DFT results

We ran PET-MAD corrected by r2SCAN, by thermodynamic integration on tetragonal Mo5Si3 (space group #140) and found that its melting temperature is 2445 K, its latent heat of melting from a potential corrected by density functional theory is 342.4 kJ/mol and its volume change on melting (DFT-corrected potential) is 7.5 %. Experiment gives Mo5Si3 (I4/mcm) a melting point of 2180 °C (tetragonal).